DFT results

crystal & space group & system & functional & remark & result \\
\hline
Ge3Si13 & No. 1 & - & r2SCAN+SOC & The undoped crystal's own electrons and holes change the coefficient by 10 μV/K or more up to 10¹⁹ per cm³ at 900 K, and the second set's often at heavier doping and lower temperature too. Those values hang on the gap, and on giving electrons and holes the same relaxation time. r2SCAN usually makes a gap too narrow. HSE06 gives these bands a gap of 1.06 eV & σ/τ (undoped, 600 K) 0.010 ×10¹⁸ per Ω m s; σ/τ (undoped, 900 K) 0.20 ×10¹⁸ per Ω m s \\
Fm-3m NaCl(100) on F-43m ZnTe(110), fit 2 & - & - & r2SCAN+rVV10 & - & work per unit area to separate the interface into two free surfaces 0.155 J/m^2; shortest nearest-neighbour distance across the interface 2.46 Å; dipole-induced potential shift at the interface -0.431 eV \\
SrCaRu4As4 & No. 65 & - & r2SCAN meta-GGA & - & K0 81 GPa \\
LiBrO4·3H2O & No. 186 & - & r2SCAN+rVV10 & - & modulus of rigidity (G) 15.7 GPa; Young's modulus of elasticity 39.5 GPa; negative ratio of transverse to axial strain 0.26; crystal density 2.48 g/cm3; B 25.4 GPa; A^U 0.52 \\
NiRuRhPt & No. 119 & - & r2SCAN meta-GGA & - & principal EFG component Vzz at the Ni site -2.64 ×10²¹ V/m²; electric field gradient asymmetry η at the nickel nucleus 0.02; Ni NQCC (absolute value) 10.4 MHz; max. NQR freq. (Ni) 5.18 MHz; electric field gradient asymmetry η at the ruthenium nucleus 0.04 \\
CdC2O2N2H6I2 & No. 2 & - & r2SCAN+rVV10 & - & ratio of bulk modulus to shear modulus 2.98; longitudinal wave velocity 2.63 km s⁻¹; transverse wave speed cT 1.27 km s⁻¹; average acoustic velocity 1.42 km s⁻¹; Debye temperature (ΘD) 172 K; amorphous limit of the lattice thermal conductivity 0.47 W/m-K \\
SrCaZnSbP & No. 36 & - & r2SCAN+SOC & The undoped crystal's own electrons and holes change the coefficient by 10 μV/K or more up to 10¹⁸ per cm³ at 600 K and up to 10¹⁹ at 900 K, and the second set's often at heavier doping and lower temperature too. Those values hang on the gap, and on giving electrons and holes the same relaxation time. r2SCAN usually makes a gap too narrow. HSE06 gives these bands a gap of 0.61 eV & undoped Seebeck coefficient at 300 K 258 uV/K; undoped Seebeck coefficient at 600 K 143 uV/K; undoped Seebeck coefficient at 900 K 103 uV/K \\
BaAsS3 & No. 33 & - & HSE06 hybrid DFT & - & calculated band gap Eg 0.00 eV \\
Ag & Fm-3m & (311) surface, 8.6 Å film & r2SCAN meta-GGA & - & ⟨dNN⟩ 2.827 Å; slab thickness d between the centres of the outermost atoms 7.201 Å; closest atom–atom distance 2.818 Å \\
KNaS & Pnma & - & r2SCAN meta-GGA & - & C11 49.6 GPa; C12 16.1 GPa; C13 15.0 GPa; C22 52.6 GPa; C23 22.9 GPa; C33 40.1 GPa \\
β-NaFeO2-type LiInS2 & - & - & r2SCAN meta-GGA & - & net magnetic moment μ 0.00 Bohr magnetons per atom \\
Y2Zr2PbSb & No. 74 & - & GAM & - & E_f -0.36 eV atom⁻¹ \\